DFT results

Task: estimate the r2SCAN result for Mg3Y3Au2Cu [P-62m] (+2.4% biaxial strain in the (11-20) plane, other dimensions held).
Answer: electronic DOS in a window of about ±0.2 eV centered on the Fermi energy 0.734 states/eV per atom and ⟨σ∥⟩ (tension positive) 3.511 GPa

Q: What does r2SCAN give for MgZrPd2Bi2 [I-42d]?
A: The Zr 4d partial density of states at the Fermi level per eV per Zr atom is 0.035, the Pd 4d partial density of states at the Fermi level per eV per Pd atom is 0.002, the Bi 6s partial density of states at the Fermi level per eV per Bi atom is 0.003 and the Bi 6p partial density of states at the Fermi level per eV per Bi atom is 0.003.

Task: estimate the r2SCAN+rVV10 result for MnTaS4 [P2/m].
Answer: mean Bader atomic volume of manganese 9.5 Å^3, mean Bader atomic volume of tantalum 11.8 Å^3 and mean Bader atomic volume of sulfur 24.2 Å^3

Q: What does r2SCAN+rVV10 give for LaAmBr4 [C2/c]?
A: The La 5d PDOS per atom integrated over occupied states is 1.8, the occupied La 5d band centre relative to the VBM is -3.88 eV, the La 4f PDOS per atom integrated over occupied states is 0.2, the occupied La 4f band centre relative to the VBM is -2.83 eV, the Am 6d PDOS per atom integrated over occupied states is 1.0 and the occupied Am 6d band centre relative to the VBM is -6.18 eV.

Task: estimate the r2SCAN+rVV10 result for RbAuBr2Cl [C2/m].
Answer: effective mass of holes in the b direction 0.15 mₑ, effective hole mass along a direction tilted 5° from the c axis 0.27 mₑ and mh at 5° to the (100) plane normal 1.3 mₑ

Q: What does HSE06 give for the C_N defect in Ba3ZnON2 [P4/mmm]?
A: The trap level Et − Ev (0/+) is 0.47 eV, the trap depth Ec − Et (0/+) is 0.82 eV, the trap level Et − Ev (-/0) is 0.82 eV and the trap depth Ec − Et (-/0) is 0.47 eV.

Q: What does WC give for Pb3Si3N8 [P-6]?
A: The heat of formation is 0.1 eV/atom.

Task: estimate the r2SCAN+rVV10 result for Zr2Sb2S7 [Imm2].
Answer: density 3.83 g/cm³

Q: What does r2SCAN give for Mg4Pd2CuAu [R-3m] (remark: metallic, and in good metals electrons carry most of the heat)?
A: The B/G is 2.80, the vl is 4.34 km/s, the transverse sound velocity is 2.13 km/s, the average sound speed v_avg is 2.40 km/s, the T_Debye is 283 K and the κ_min is 0.75 W/mK.

Q: What does HSE06 give for FeCo2 [P-3m1]?
A: The theoretical electronic band gap is 0.0 eV.

Q: What does PBEsol give for SrGeS2 [R-3m]?
A: The bulk modulus is 61 GPa.

Task: estimate the r2SCAN result for K3Ca(PO4)2 [C2/m].
Answer: theoretical minimum vertical gap between the valence and conduction bands 0.90 eV

Task: estimate the r2SCAN shifted to the HSE06 gap result for KBC4N4 [I41/a].
Answer: long-wavelength refractive index 1.56, high-frequency relative permittivity 2.43, index of refraction n for 589 nm light 1.57, static electronic birefringence 0.016, Δn(589 nm) 0.017 and Abbe's number 49

Task: estimate the r2SCAN result for Rb2Ti(IO3)6 [R-3] (at 600 K).
Answer: frequency below which phonons contribute 50% of κL in 100 nm grains 39 cm⁻¹ and frequency below which phonons contribute 90% of κL in 100 nm grains 319 cm⁻¹

Q: What does PBEsol give for CuAgO2 [Pmna] (remark: doubtful)?
A: The length of lattice vector b is 4.710 Å and the lattice parameter c is 4.036 Å.

Task: estimate the r2SCAN with HSE06 band edges result for NbZn3 on a β-Ga2O3(100) substrate (remark: this method failed its lab check).
Answer: n-type Schottky barrier 0.39 eV and p-type Schottky barrier 3.79 eV